crystal, space group, system, theory, site-averaged isomer shift δ_IS (CaSnO₃ or SnO₂ reference) [mm/s]
RbSn₃Cl₇, #12, 119Sn Mössbauer effect, r²SCAN+rVV10, 4.36
SrIn₇Sn₄, #2, 119Sn Mössbauer effect, r2SCAN meta-GGA, 2.45
Sn₃GeTe₄, #123, 119Sn Mössbauer effect, r²SCAN+rVV10, 3.45